| formula | symmetry | system | theory | remark | result |
|---|---|---|---|---|---|
| intermetallic Pd2TiSn | #123 | - | r2SCAN | - | density of states at the Fermi level with spin-orbit coupling 0.32 per eV per atom |
| CaMn(SO4)2 | C2/m | - | r2SCAN+U and HSE06 | has imaginary modes | ε_inf 2.54; refractive index n 1.59; birefringence Δn 0.012; sub-gap reflectivity R 0.053; electronic dipole polarizability 12.6 Å³ per formula unit; largest ωLO among the polar modes 1261 cm-1 |
| Cd2FeGeO4 | #1 | - | r2SCAN+U | - | elastic constant C44 35.5 GPa; elastic constant C55 27.7 GPa; elastic constant C66 39.7 GPa; elastic constant C14 12.7 GPa; elastic constant C15 10.8 GPa; elastic constant C16 13.5 GPa |
| barium sulfide (100)/lead telluride (100) junction | - | - | r2SCAN+rVV10 with HSE06 band edges | - | valence band offset Ev(BaS) − Ev(PbTe) -1.87 eV |
| TlZnInS3 (thallium zinc indium sulfide) | #11 | - | HSE06 | - | theoretical band gap Eg 2.17 eV |
| intermetallic WMo3 | #225 | - | r2SCAN | - | volume per atom 15.7 Å^3/atom |
| Li4Ca(BO3)2 | #58 | Na(Ca) defect | r2SCAN with HSE06 band edges | further charges may be stable | ε(0/-1) − Ev 1.77 eV; Ec − ε(0/-1) 4.91 eV |
| intermetallic V3Ni5 | #65 | - | r2SCAN | - | occupation n_3d per V atom 4.0; barycentre of the filled part of the V 3d band referenced to the Fermi energy -2.18 eV; occupation n_3d per Ni atom 8.8; barycentre of the filled part of the Ni 3d band referenced to the Fermi energy -2.42 eV |
| Ga2InPAs2 | P3m1 | -3% biaxial strain in the (0001) plane | PET-OMAD-S (machine-learned potential) | - | volume per atom 22.6 Å^3/atom |
| Ti3Co2Rh | P4/mmm | - | r2SCAN | - | magnetic moment per atom 0.41 μB/atom |
| L12 Fe3Ge (111) | - | sites: 1 | RPA, on RPBE's structures | - | nitrogen adsorption energy in the random phase approximation 0.62 eV; oxygen adsorption energy in the random phase approximation -0.32 eV; RPA adsorption energy difference ΔE_N* − ΔE_O* 0.94 eV |
| intermetallic BaIn2 | #74 | - | PET-OMAD-S (machine-learned potential) | - | volume per atom 31.3 Å^3/atom |
| InHf4N2S | P-6m2 | - | r2SCAN | - | small-sphere absorption in water over the 400–700 nm range 16 μm²/μm³; small-sphere absorption in water over the 700–1350 nm range 5.8 μm²/μm³ |
| Ag2HgSnSeS3 | Cm | - | r2SCAN+rVV10 | - | energy above the hull (EAH) 31 meV atom⁻¹; atomization energy per atom 3.09 eV atom⁻¹; density 5.90 g/cm^3; formation energy E_f calculated with spin–orbit coupling (SOC) -0.282 eV atom⁻¹ |
| PbSe2 (lead selenide) | #205 | - | HISS | - | lowest ω_opt(Γ) (< 0 if imaginary) 13.81 cm-1 |
| K2BaI4 | C2/m | - | r2SCAN+rVV10 | - | principal EFG component Vzz at the K site 0.56 ×10²¹ V/m²; asymmetry parameter η of the K EFG tensor 0.77; abs(CQ) for K 0.811 MHz; highest pure quadrupole resonance frequency of potassium 0.444 MHz; principal EFG component Vzz at the Ba site -5.58 ×10²¹ V/m²; asymmetry parameter η of the Ba EFG tensor 0.58 |
| Rb2TlIrO4 (rubidium thallium iridium oxide) | #119 | - | r2SCAN | - | mean net atomic charge of Rb from Bader analysis 0.85 e; mean net atomic charge of Tl from Bader analysis 0.79 e; mean net atomic charge of Ir from Bader analysis 1.61 e; mean net atomic charge of O from Bader analysis -1.03 e |
| intermetallic Ca3Ag4Al2 | #12 | - | r2SCAN | - | ε2^inter(0.5 eV) 80; ε2^inter(0.75 eV) 60; ε2^inter(1 eV) 41; ε2^inter(1.25 eV) 24; ε2^inter(1.5 eV) 19; ε2^inter(2 eV) 16 |
| KEu(CO3)2 | #15 | - | r2SCAN | - | volume per atom 13.5 Å^3/atom |
| CuMg2O3 (copper magnesium oxide) | #12 | (001) slab, Mg-terminated, with O beneath, from the bulk band edges | r2SCAN | - | surface electron affinity χ 2.79 eV |
| YRhSi2 (yttrium rhodium silicide) | #63 | (101) slab | r2SCAN+rVV10 | - | workfunction 4.37 eV |
| C14H18Cl2N2PdS2 | #14 | - | r2SCAN+rVV10 | - | occupation n_2p per C atom 2.9; occupied C 2p band center relative to the valence band maximum -5.33 eV; occupation n_3p per S atom 3.9; occupied S 3p band center relative to the valence band maximum -2.99 eV; occupation n_3p per Cl atom 5.5; occupied Cl 3p band center relative to the valence band maximum -2.77 eV |
| monoclinic Sr2SiO4 | - | neutral Va(Sr) defect, Wyckoff 4e, x = 0.31, y = 0.16, z = 0.08, strontium-rich growth conditions | r2SCAN | - | unrelaxed defect formation energy 10.51 eV; variation of the total magnetic moment 2 μ_B |
| Li2CaGeO4 | #121 | Al(Ge) defect | r2SCAN with HSE06 band edges | - | unpaired electron number in the q = +1 state 0.00; unpaired electron number in the q = 0 state 1; unpaired electron number in the q = -1 state 0.00 |